Calculated properties

Ca2RhZn2 (Immm) by r²SCAN → C44 14.4 GPa, C55 6.0 GPa, C66 50.0 GPa
Sr2NbO3N (Cmcm) by r²SCAN → C11 238 GPa, C12 96.8 GPa, C13 84.9 GPa, C22 213 GPa, C23 71.8 GPa, C33 239 GPa
CuPt2RhO6 (Cmmm) by r²SCAN → C44 4.5 GPa, C55 60.6 GPa, C66 119 GPa
SrTi(PO4)2 (C2/c) by r²SCAN → C44 71.6 GPa, C55 39.2 GPa, C66 51.1 GPa, C15 9.0 GPa, C25 6.4 GPa, C35 3.1 GPa